When rhombohedral LaYMg$_6$ [#166] is calculated with DFT-r2SCAN, the principal EFG component V$_{zz}$ at the La site is 0.82 ×10²¹ V/m², the electric field gradient asymmetry η at the lanthanum nucleus is 0.00, the La quadrupolar coupling magnitude is 4.10 MHz, the highest nuclear quadrupole resonance frequency of lanthanum is 0.879 MHz, the principal EFG component V$_{zz}$ at the Y site is -0.14 ×10²¹ V/m² and the electric field gradient asymmetry η at the yttrium nucleus is 0.00.

When L12 TaIr$_3$ (at 2 GPa) is calculated with DFT-r2SCAN, the mean density of states in a window of roughly ±0.2 eV centred on E$_F$ is 0.307 states/eV per atom and the Fermi-surface average of v$_F$ is 6.744 10⁵ m/s.